DFT results

Calculations on weberite-type Ag$_2$Te$_2$O$_7$ with r2SCAN (remark: has imaginary modes) yield a largest imaginary phonon frequency of -52 cm^-1. Calculations on NbCoRu$_2$ (space group P4/mmm, No. 123) with r2SCAN yield a DOS(E$_F$) of 0.90 per eV per atom. With r2SCAN, we obtain for CsKPb$_2$O$_3$ (space group C2, No. 5) a heat of formation of -1.39 eV/atom. With r2SCAN, we obtain for Pt3Cd (space group Pm-3m) (on the lattice of Pt3In) a frequency of the lowest Γ-point optical mode (negative values denote imaginary frequencies) of 108.8 cm^-1.